First-principles data

We ran PBEsol, with the gap widened to HSE06's on cubic CdSe in F4̄3m and found that its electronic part of the relative permittivity after widening the bandgap to that of HSE06 is 6.3 and its total (electronic + ionic) dielectric constant with the gap shifted to that of HSE06 is 9.5.